Computed values

NiAs-type manganese monoxide was studied in r2SCAN meta-GGA, where its magnetic moment equals 0.00 μB/formula unit.

Within HSE06 hybrid DFT, titanium chromium aluminum carbide (Ti<sub>4</sub>CrAlC<sub>2</sub>) in P-6m2, No. 187 (remark: another spin order may be lower) is found to have a magnetic moment of 2.26 μB/formula unit.

Within r2SCAN+rVV10, zirconium silver arsenide (ZrAg<sub>4</sub>As<sub>3</sub>) in P2<sub>1</sub>/m, No. 11 is found to have a magnetic moment of 0.00 μB/formula unit.

Within r2SCAN meta-GGA, Li<sub>2</sub>PtGa intermetallic in P4<sub>2</sub>/mmc, No. 131 is found to have a magnetic moment of 0.00 μB/formula unit.

Within r2SCAN meta-GGA, FeIr5 in Cmmm is found to have a magnetic moment of 0.00 μB/formula unit.

Ir<sub>12</sub>Co<sub>2</sub>Ni intermetallic in I4/m, No. 87 was studied in DFT-LDA (remark: another spin order may be lower), where its magnetic moment equals 3.09 μB/formula unit.

Within r2SCAN+rVV10, cesium manganese copper antimonide (CsMn<sub>2</sub>CuSb<sub>2</sub>) in I4mm, No. 107 is found to have a magnetic moment of 0.00 μB/formula unit.

Within vdW-DF3-opt2, strontium zirconium nitride (Sr<sub>2</sub>ZrN<sub>2</sub>) in R-3m, No. 166 is found to have a magnetic moment of 0.00 μB/formula unit.

Within r2SCAN meta-GGA, GdRhAl intermetallic in Pnma, No. 62 (remark: the magnetic order is undecided) is found to have a magnetic moment of 0.00 μB/formula unit.

Within r2SCAN+rVV10, cesium tin sulfide (CsSnS<sub>3</sub>) in P-1, No. 2 is found to have a magnetic moment of 0.00 μB/formula unit.

Within r2SCAN meta-GGA, Al<sub>2</sub>Co<sub>3</sub> intermetallic in R-3m, No. 166 (remark: another spin order may be lower) is found to have a magnetic moment of 4.19 μB/formula unit.

H1 Na1 O2 Pb1 in P4/nmm, No. 129 was studied in r2SCAN+rVV10, where its magnetic moment equals 0.00 μB/formula unit.

Within HSEsol, Rb3PS4 in Pnma is found to have a magnetic moment of 0.00 μB/formula unit.

tungsten molybdenum carbide (WMoC<sub>2</sub>) in P-6m2, No. 187 was studied in DFT (PBE), where its magnetic moment equals 0.00 μB/formula unit.

Within r2SCAN meta-GGA, thallium copper indium selenide (TlCu<sub>2</sub>InSe<sub>4</sub>) in I-42m, No. 121 is found to have a magnetic moment of 0.00 μB/formula unit.

Within DFT (PBEsol), magnesium tantalum oxide (MgTa<sub>7</sub>O<sub>12</sub>) in R3, No. 146 is found to have a magnetic moment of 0.00 μB/formula unit.

C1 Hf2 N1 in R-3m, No. 166 was studied in r2SCAN meta-GGA, where its magnetic moment equals 0.00 μB/formula unit.

Within DFT (PBE), Sr₂UTe₃ in #12 is found to have a magnetic moment of 0.00 μB/formula unit.

AgSbTe3 in P21/m was studied in r2SCAN+rVV10, where its magnetic moment equals 0.00 μB/formula unit.

Within r2SCAN+U, potassium nickel fluoride (K<sub>2</sub>Ni<sub>3</sub>F<sub>8</sub>) in C2/m, No. 12 (remark: the magnetic order is undecided) is found to have a magnetic moment of 6.00 μB/formula unit.

Within HSE06 hybrid DFT, SrWO4 in P4/nbm is found to have a magnetic moment of 0.00 μB/formula unit.

cubic dirubidium hexafluoromanganate was studied in r2SCAN+U+rVV10 (remark: the magnetic order is undecided), where its magnetic moment equals 3.00 μB/formula unit.

Ni2FeS4 in Imma was studied in r2SCAN meta-GGA, where its magnetic moment equals 1.35 μB/formula unit.

Within r2SCAN meta-GGA, Eu2ON in P4/mmm is found to have a magnetic moment of 13.0 μB/formula unit.

calcium nickel oxide (CaNi<sub>4</sub>O<sub>7</sub>) in C2/c, No. 15 was studied in PBE+U, where its magnetic moment equals 0.00 μB/formula unit.

Mn2Au4Pd3 in C2/m was studied in TASK (remark: not the ground state), where its magnetic moment equals 9.35 μB/formula unit.

IrPtSnSiSb in Cmc21 was studied in r2SCAN+rVV10, where its magnetic moment equals 0.00 μB/formula unit.

yttrium beryllium oxide (Y<sub>2</sub>BeO<sub>4</sub>) in I4/mmm, No. 139 was studied in r2SCAN meta-GGA, where its magnetic moment equals 0.00 μB/formula unit.

Within r2SCAN meta-GGA, cerium bromide (Ce<sub>2</sub>Br<sub>5</sub>) in P2<sub>1</sub>/m, No. 11 is found to have a magnetic moment of 3.00 μB/formula unit.

Within r2SCAN meta-GGA, MgPtBe<sub>4</sub> intermetallic in F-43m, No. 216 is found to have a magnetic moment of 0.00 μB/formula unit.

Pd1 S1 Se1 in P2<sub>1</sub>2<sub>1</sub>2<sub>1</sub>, No. 19 was studied in r2SCAN meta-GGA, where its magnetic moment equals 0.00 μB/formula unit.

Sc<sub>5</sub>CoAg<sub>4</sub> intermetallic in P4/mmm, No. 123 was studied in PBEsol+SOC, where its magnetic moment equals 0.48 μB/formula unit.